r2SCAN run on NbRu3Ga2 (P4/mmm, #123) finished: mean atoms-in-molecules (AIM) basin volume for Nb = 12.1 Å3, mean atoms-in-molecules (AIM) basin volume for Ru = 16.9 Å3, mean atoms-in-molecules (AIM) basin volume for Ga = 11.5 Å3
r2SCAN run on La2MnFe2 (C2/m) finished: mean atoms-in-molecules (AIM) basin volume for La = 24.9 Å3, mean atoms-in-molecules (AIM) basin volume for Mn = 20.0 Å3, mean atoms-in-molecules (AIM) basin volume for Fe = 21.1 Å3